{"formula": "Al2AsP", "sg": "P-4m2", "xc": "DFT (LDA)", "TD-DFT reflectivity R at λ = 58.4 nm [%]": 3.8, "TD-DFT reflectivity R at λ = 30.4 nm [%]": 0.12, "1/α at 58.4 nm (TDDFT) [nm]": 67.1, "1/α at 30.4 nm (TDDFT) [nm]": 214.6}